Formula, Symmetry, Theory, Shear modulus μ [GPa], Young's modulus [GPa], Poisson coefficient, Theoretical density [g/cc], Bulk modulus [GPa], AU
La₃Zn₃Ga₂, "Cmcm, no. 63", DFT (r2SCAN), 31.2, 78.5, 0.26, 6.58, 53.6, 0.53